Computed values

Task: estimate the r2SCAN result for the lithium gallium sulfide Li5GaS4 (No. 11).
Answer: elastic constant (C44) 15.3 GPa, elastic constant (C55) 20.6 GPa, elastic constant (C66) 19.1 GPa, elastic constant (C15) 0.8 GPa, elastic constant (C25) -10.3 GPa and elastic constant (C35) 11.6 GPa

Task: estimate the r²SCAN+rVV10 result for the cesium barium niobium sulfide CsBaNbS4 (No. 11).
Answer: elastic constant (C46) -2.5 GPa

Task: estimate the r²SCAN+U+rVV10 result for C3H9Cl3MnN2O2 (No. 29).
Answer: elastic constant (C44) 5.7 GPa, elastic constant (C55) 8.2 GPa and elastic constant (C66) 4.6 GPa

Q: What does r2SCAN give for the yttrium silver fluoride Y2AgF7 (No. 166)?
A: The elastic constant (C11) is 146 GPa, the elastic constant (C12) is 57.2 GPa, the elastic constant (C13) is 44.0 GPa, the elastic constant (C33) is 124 GPa, the elastic constant (C44) is 17.9 GPa and the elastic constant (C14) is 7.2 GPa.

Task: estimate the r2SCAN result for the Sc-Pd-Ga compound ScPdGa (No. 62).
Answer: elastic constant (C44) 55.1 GPa, elastic constant (C55) 22.3 GPa and elastic constant (C66) 28.7 GPa

Q: What does r²SCAN+rVV10 give for Au2GeTe3 (No. 44)?
A: The elastic constant (C44) is 25.2 GPa, the elastic constant (C55) is 22.1 GPa and the elastic constant (C66) is 11.1 GPa.

Task: estimate the r²SCAN+rVV10 result for Eu3Al2As4 (C2/c).
Answer: elastic constant (C46) -0.9 GPa

Q: What does r2SCAN give for the Hf-Rh-Pd-Pt compound HfRhPdPt (No. 47)?
A: The elastic constant (C11) is 333 GPa, the elastic constant (C12) is 173 GPa, the elastic constant (C13) is 184 GPa, the elastic constant (C22) is 322 GPa, the elastic constant (C23) is 179 GPa and the elastic constant (C33) is 330 GPa.

Task: estimate the r2SCAN result for the Ti-Ag-In compound Ti4AgIn5 (No. 123).
Answer: elastic constant (C11) 172 GPa, elastic constant (C12) 47.0 GPa, elastic constant (C13) 64.9 GPa, elastic constant (C33) 121 GPa, elastic constant (C44) 63.9 GPa and elastic constant (C66) 40.6 GPa

Q: What does r²SCAN+U and HSE06 give for the calcium bismuth iron oxide CaBi2FeO6 (No. 146)?
A: The elastic constant (C15) is 1.3 GPa.

Task: estimate the r2SCAN result for the Sc-Co-In compound Sc4Co3In (No. 123).
Answer: elastic constant (C11) 176 GPa, elastic constant (C12) 38.2 GPa, elastic constant (C13) 60.6 GPa, elastic constant (C33) 147 GPa, elastic constant (C44) 67.8 GPa and elastic constant (C66) 60.7 GPa

Q: What does r²SCAN+U give for Mn2(CO3)3 (P1)?
A: The elastic constant (C44) is 25.3 GPa, the elastic constant (C55) is 21.8 GPa, the elastic constant (C66) is 21.2 GPa, the elastic constant (C14) is -8.2 GPa, the elastic constant (C15) is -11.9 GPa and the elastic constant (C16) is -5.1 GPa.

Task: estimate the r2SCAN result for Al3Cu2FeHf2Zr (No. 38).
Answer: elastic constant (C44) 50.3 GPa, elastic constant (C55) 103 GPa and elastic constant (C66) 100 GPa

Q: What does r2SCAN give for the titanium palladium aluminum antimonide Ti2Pd2AlSb (No. 122)?
A: The elastic constant (C11) is 188 GPa, the elastic constant (C12) is 106 GPa, the elastic constant (C13) is 103 GPa, the elastic constant (C33) is 184 GPa, the elastic constant (C44) is 68.3 GPa and the elastic constant (C66) is 66.5 GPa.

Q: What does r2SCAN give for Cu4Ge2Si2Y3 (No. 71)?
A: The elastic constant (C11) is 221 GPa, the elastic constant (C12) is 74.0 GPa, the elastic constant (C13) is 52.7 GPa, the elastic constant (C22) is 202 GPa, the elastic constant (C23) is 51.8 GPa and the elastic constant (C33) is 218 GPa.

Task: estimate the r²SCAN+U result for the barium copper chromium fluoride Ba2Cu2CrF12 (No. 2).
Answer: elastic constant (C45) -4.1 GPa, elastic constant (C46) 0.5 GPa and elastic constant (C56) 0.1 GPa

Task: estimate the r2SCAN result for the Sr-Pd-Au compound Sr2PdAu (No. 11).
Answer: elastic constant (C44) 26.0 GPa, elastic constant (C55) 19.4 GPa, elastic constant (C66) 26.5 GPa, elastic constant (C15) 0.3 GPa, elastic constant (C25) 0.4 GPa and elastic constant (C35) 1.2 GPa

Task: estimate the r2SCAN result for the Mg-Pd-Zn compound Mg4Pd3Zn (No. 123).
Answer: elastic constant (C11) 106 GPa, elastic constant (C12) 86.8 GPa, elastic constant (C13) 71.8 GPa, elastic constant (C33) 115 GPa, elastic constant (C44) 64.3 GPa and elastic constant (C66) 61.6 GPa

Q: What does r²SCAN+rVV10 give for CSe2V2 (No. 164)?
A: The elastic constant (C11) is 259 GPa, the elastic constant (C12) is 54.9 GPa, the elastic constant (C13) is 18.2 GPa, the elastic constant (C33) is 65.6 GPa, the elastic constant (C44) is 19.9 GPa and the elastic constant (C14) is 0.2 GPa.

Task: estimate the r2SCAN result for the strontium indium silicide Sr4In3Si (No. 25).
Answer: elastic constant (C11) 60.4 GPa, elastic constant (C12) 26.0 GPa, elastic constant (C13) 19.6 GPa, elastic constant (C22) 48.0 GPa, elastic constant (C23) 16.6 GPa and elastic constant (C33) 64.1 GPa

Task: estimate the r2SCAN result for Ge2O6Zr (No. 15).
Answer: elastic constant (C46) -5.4 GPa

Q: What does r2SCAN give for Ca2NiC2 (C2/c)?
A: The elastic constant (C11) is 129 GPa, the elastic constant (C12) is 40.7 GPa, the elastic constant (C13) is 82.7 GPa, the elastic constant (C22) is 105 GPa, the elastic constant (C23) is 22.6 GPa and the elastic constant (C33) is 103 GPa.

Q: What does r²SCAN+rVV10 give for ordered Mg0.5Hg0.5Se (No. 8)?
A: The elastic constant (C11) is 71.9 GPa, the elastic constant (C12) is 32.8 GPa, the elastic constant (C13) is 48.4 GPa, the elastic constant (C22) is 80.7 GPa, the elastic constant (C23) is 27.4 GPa and the elastic constant (C33) is 113 GPa.

Task: estimate the r2SCAN result for the sodium magnesium silicide Na2MgSi (No. 194).
Answer: elastic constant (C11) 83.9 GPa, elastic constant (C12) 20.0 GPa, elastic constant (C13) 9.3 GPa, elastic constant (C33) 47.5 GPa and elastic constant (C44) 20.1 GPa

Q: What does r2SCAN give for the Mg-Ni-Rh-Sn compound MgNiRhSn (No. 216)?
A: The elastic constant (C11) is 148 GPa, the elastic constant (C12) is 145 GPa and the elastic constant (C44) is 85.9 GPa.

Q: What does r²SCAN+U give for Cr2O9P2Zn (No. 62)?
A: The elastic constant (C44) is 30.7 GPa, the elastic constant (C55) is 49.9 GPa and the elastic constant (C66) is 52.1 GPa.

Q: What does r2SCAN give for the lanthanum beryllium indium sulfide La3BeInS7 (No. 173)?
A: The elastic constant (C11) is 97.7 GPa, the elastic constant (C12) is 32.9 GPa, the elastic constant (C13) is 37.5 GPa, the elastic constant (C33) is 77.9 GPa and the elastic constant (C44) is 33.0 GPa.

Task: estimate the r²SCAN+rVV10 result for the strontium calcium yttrium telluride Sr3Ca2YTe6 (No. 12).
Answer: elastic constant (C11) 99.4 GPa, elastic constant (C12) 13.3 GPa, elastic constant (C13) 16.4 GPa, elastic constant (C22) 76.3 GPa, elastic constant (C23) 39.4 GPa and elastic constant (C33) 73.3 GPa

Q: What does r2SCAN give for the strontium cobalt nickel germanide SrCoNiGe2 (No. 119)?
A: The elastic constant (C11) is 172 GPa, the elastic constant (C12) is 22.2 GPa, the elastic constant (C13) is 47.0 GPa, the elastic constant (C33) is 83.5 GPa, the elastic constant (C44) is 59.4 GPa and the elastic constant (C66) is 44.1 GPa.

Q: What does r²SCAN+rVV10 give for the palladium iridium telluride PdIrTe4 (No. 10)?
A: The elastic constant (C46) is -3.9 GPa.

Task: estimate the r2SCAN result for the Sr-Sc-Ti-Pt compound SrScTiPt2 (No. 119).
Answer: elastic constant (C11) 137 GPa, elastic constant (C12) 80.4 GPa, elastic constant (C13) 74.6 GPa, elastic constant (C33) 124 GPa, elastic constant (C44) 30.8 GPa and elastic constant (C66) 39.7 GPa

Q: What does r2SCAN give for the La-Au-Al compound LaAu4Al4 (No. 137) (remark: elastically unstable)?
A: The elastic constant (C11) is 101 GPa, the elastic constant (C12) is 106 GPa, the elastic constant (C13) is 84.4 GPa, the elastic constant (C33) is 210 GPa, the elastic constant (C44) is 27.0 GPa and the elastic constant (C66) is 51.3 GPa.